Compound  Space group  Method  Static refractive index n(0)  Optical dielectric constant  Refractive index at 589 nm  Δn(λ → ∞)  Birefringence (λ = 589 nm)  Constringence
C14H22  P2_1/c  r²SCAN+rVV10 shifted to the HSE06 gap  1.67  2.78  1.69  0.061  0.067  35